DFT results

Calculations on YScSbAsO8 (space group I-4m2) with HISS yield an electron effective mass of 0.58 electron masses.